Simulation summary

[r2SCAN] ZnHf(CN2)3 (space group P-6c2, hexagonal): net moment = 0.00 μB per atom
[r2SCAN+U] KBiTi2O6 (space group Pmm2, orthorhombic): net moment = 0.00 μB per atom
[r2SCAN] Ba2HgGe2 (space group Cmmm, orthorhombic): net moment = 0.00 μB per atom
[r2SCAN] Ti2CN (space group Fd-3m): net moment = 0.00 μB per atom
[r2SCAN] LuAuSb (space group P6_3/mmc, hexagonal): net moment = 0.00 μB per atom
[r2SCAN] Cs2NaAlP2 (space group Ibam): net moment = 0.00 μB per atom
[r2SCAN+rVV10] V7CrB8P4 (space group P-6m2): net moment = 0.00 μB per atom
[r2SCAN+rVV10] rock-salt GeTe: net moment = 0.00 μB per atom